Within r²SCAN, the (11-20) surface plane of rhombohedral ordered AlP0.5As0.5 (space group R3m) (6.0 Å thick layer) is found to have a calculated smallest direct gap of 0.597 eV.
Within r²SCAN, orthorhombic KNiO2 (space group Cmcm) is found to have a mean atomic volume of 17.2 Å³/atom.